DFT results

| Compound | Symmetry | Method | Result |
|---|---|---|---|
| Ca$_{3}$MgPt$_{3}$ | Cmcm | r²SCAN | energy above hull 0.0 meV/atom; cohesive energy 4.52 eV/atom; states at Fermi level 0.35 per eV per atom; unenhanced Sommerfeld coefficient 5.81 mJ/(mol K²); density 7.72 g/cm³; formation energy with spin-orbit coupling -0.914 eV/atom |
| Sc$_{2}$CrInC | P4/mmm | r²SCAN | energy above hull 28 meV/atom; cohesive energy 4.84 eV/atom; states at Fermi level 0.40 per eV per atom; unenhanced Sommerfeld coefficient 4.65 mJ/(mol K²); density 5.26 g/cm³ |